{"formula": "monoclinic CuCrV4O12", "sg": "C2", "xc": "r²SCAN+U and HSE06", "largest shear thickness coupling k2 [%]": 1.2, "largest clamped film e31f [C/m²]": 0.27, "largest harvesting figure [GPa]": 0.95}
{"formula": "cubic IrAsTe", "sg": "P213", "xc": "r2SCAN", "largest shear thickness coupling k2 [%]": 0.1, "largest clamped film e31f [C/m²]": 0.17, "largest harvesting figure [GPa]": 0.16}
{"formula": "monoclinic Ca7NbSi4O17F", "sg": "Pc", "xc": "r2SCAN", "largest shear thickness coupling k2 [%]": 7.9, "largest clamped film e31f [C/m²]": 0.67, "largest harvesting figure [GPa]": 3.9}
{"formula": "half-Heusler ErNiSb", "sg": "F-43m", "xc": "r2SCAN", "largest shear thickness coupling k2 [%]": 1.1, "largest clamped film e31f [C/m²]": 0.39, "largest harvesting figure [GPa]": 0.87}
{"formula": "monoclinic KNdP4O12", "sg": "P21", "xc": "r2SCAN", "largest shear thickness coupling k2 [%]": 1.4, "largest clamped film e31f [C/m²]": 0.25, "largest harvesting figure [GPa]": 0.98}
{"formula": "tetragonal BaSrW2O8", "sg": "I-4m2", "xc": "r2SCAN", "largest shear thickness coupling k2 [%]": 0.4, "largest clamped film e31f [C/m²]": 0.10, "largest harvesting figure [GPa]": 0.16}
{"formula": "monoclinic CuCdGaS3", "sg": "Cm", "xc": "r2SCAN", "largest shear thickness coupling k2 [%]": 1.6, "largest clamped film e31f [C/m²]": 0.28, "largest harvesting figure [GPa]": 0.8}
{"formula": "rhombohedral InS", "sg": "R3m", "xc": "r²SCAN+rVV10 and r²SCAN", "largest shear thickness coupling k2 [%]": 0.2, "largest clamped film e31f [C/m²]": 0.05, "largest harvesting figure [GPa]": 0.04}